Computed values

crystal	space group	system	theory	result
B19 VPt	-	+0.8% uniaxial deformation along [010]	LDA	average DOS within approximately ±0.2 eV of the Fermi level 0.997 states/eV per atom; average Fermi velocity 3.097 10⁵ m/s
SrAgSeF	P4/nmm	-	r²SCAN	heat of formation -2.3 eV/atom
Cmcm LaRh(010) on P63/mmc Co(10-10)	-	-	r2SCAN+rVV10	W_sep 2.79 J m⁻²; shortest nearest-neighbor distance across the interface 2.54 Å; work function of the film minus that of the substrate -2.02 eV
KTlBiF6	Cmmm	(131) slab	r²SCAN	surface energy γ 0.2 J m⁻²
NiPt2	Pm	-	r²SCAN	mean atomic volume 14 Å3/atom
C28H26N4O8	P-1	-	r2SCAN+rVV10	Bader volume averaged over C sites 8.9 Å³; Bader volume averaged over H sites 5.1 Å³; Bader volume averaged over O sites 17.5 Å³; Bader volume averaged over N sites 14.5 Å³
TiPd6Bi	P4/mmm	-	r²SCAN	mean atomic volume 16 Å3/atom
AcWO4Br	C2/m	-	r²SCAN	O 2p electron count per atom (filled states) 4.7; barycentre of the filled part of the O 2p band referenced to the valence band edge Ev -3.44 eV; Br 4p electron count per atom (filled states) 5.4; barycentre of the filled part of the Br 4p band referenced to the valence band edge Ev -0.97 eV
Mg8B5N10I	Imma	nitrogen-site carbon, 16j site at (0.14, 0.12, 0.1)	r2SCAN with HSE06 band edges	(0/−1) acceptor level above the valence band 2.09 eV; (0/−1) acceptor level below the conduction band 1.84 eV
alpha-MgCl2	R-3m	electrons	r2SCAN + SOC	Seebeck coefficient S at T = 900 K and doping concentration 1e+18 cm⁻³ -515 μV K⁻¹; Seebeck coefficient S at T = 900 K and doping concentration 1e+19 cm⁻³ -319 μV K⁻¹; Seebeck coefficient S at T = 900 K and doping concentration 1e+20 cm⁻³ -141 μV K⁻¹
Ca2NiC4	Ibam	-	r2SCAN + SOC	hole-band spin splitting 0.00 meV; valence-band spin-splitting coefficient α 0.00 eV Å; spin-splitting energy ΔE (CB) 0.00 meV; linear spin-splitting coefficient of the conduction band 0.00 eV Å
Ag2MgSnS4	I-4	p-type carriers	HSE06 + SOC	maximum power factor divided by relaxation time at 300 K with a Seebeck coefficient magnitude of at least 100 μV/K 11 ×10¹⁰ W/(m K² s)